- Ba3Zn2In2 (No. 12): r2SCAN meta-GGA average QTAIM atomic volume of Ba 32.9 Å³, average QTAIM atomic volume of Zn 28.6 Å³, average QTAIM atomic volume of In 45.5 Å³
- Sr2Au5Al (I4mm): r2SCAN meta-GGA Sr 4d contribution to N(EF) in states per eV per Sr atom 0.45, Au 5d contribution to N(EF) in states per eV per Au atom 0.064, Al 3p contribution to N(EF) in states per eV per Al atom 0.56
- Mg2RhPd (No. 225), neutral Rh vacancy, Rh-rich growth conditions: r2SCAN meta-GGA E_f (unrelaxed) 0.97 eV, change in total magnetization 0.0 Bohr magnetons
- CuMo2SbO8 (No. 15), for T = 300 K: r2SCAN meta-GGA 50% quantile of the κL-weighted phonon frequency distribution 65 cm-1, 90% quantile of the κL-weighted phonon frequency distribution 416 cm-1
- HfMoN2 (No. 149): r2SCAN meta-GGA enthalpy of formation -1.03 eV atom⁻¹
- Nb3Ni (Pm-3n), (310) surface, no spin: r2SCAN meta-GGA E_vac − EF 3.93 eV
- GaAl3O6 (No. 2): r2SCAN meta-GGA average QTAIM atomic volume of Ga 8.2 Å³, average QTAIM atomic volume of Al 3.3 Å³, average QTAIM atomic volume of O 13.0 Å³
- CaMgTi2O6 (No. 15): HSE06 hybrid DFT theoretical band-gap energy 5.41 eV
- CsSrFe3O6 (No. 4): r2SCAN+U atomic volume 18.3 Å³ per atom
- Ba2PdPt3Ge4 (P-4m2): r2SCAN meta-GGA width of the photon-energy range with hyperbolic dispersion 0.00 eV, mean interband ε″ (800–2500 nm) 38
- K2LiCdF6 (No. 225): r2SCAN meta-GGA optical dielectric constant (real part, 633 nm) 1.4, ε2 at 633 nm 0.53
- Ag2HgCd2 (I4/mmm): G0W0@r2SCAN hot-electron lifetime at 2 eV (G0W0) 18.7 fs, electron λ_inel (2 eV, G₀W₀) 26.0 nm, electron λ_inel (5 eV, G₀W₀) 5.2 nm, G0W0 hole lifetime at 2 eV 14.5 fs, hole λ_inel (2 eV, G₀W₀) 17.6 nm